Simulation summary

MnTa₂F₁₂, two-dimensional structure; DFT (PBEsol); E_vac − E_CBM 4.28 eV
monoclinic Mg₂C₃ (C2/m), (100) face, 18.6 Å thick film; DFT-LDA; E_vac − E_CBM 3.55 eV